First-principles data

ferrotapiolite (iron(II) tantalate) | r2SCAN+U | net spin moment: 0.00 Bohr magnetons per atom
hexagonal Mn4NiC2As (space group P-6m2, No. 187) | HSE | net spin moment: 1.40 Bohr magnetons per atom
orthorhombic Cu2Mn3Te4 (space group Pna21, No. 33) | r²SCAN | net spin moment: 0.00 Bohr magnetons per atom
rhombohedral La4Cd2TlIn (space group R-3m, No. 166) | r²SCAN | net spin moment: 0.22 Bohr magnetons per atom
tetragonal Fe3RuAl8 (space group P42/mnm, No. 136) | r²SCAN | net spin moment: 0.00 Bohr magnetons per atom
hexagonal Fe2Ge (space group P-62m, No. 189) | r²SCAN | net spin moment: 1.48 Bohr magnetons per atom
CaCrO4 (space group I41/amd) | r2SCAN+rVV10 | net spin moment: 0.00 Bohr magnetons per atom
cubic MnZn3Se4 (space group P-43m, No. 215) | GGA-PBEsol | net spin moment: 0.62 Bohr magnetons per atom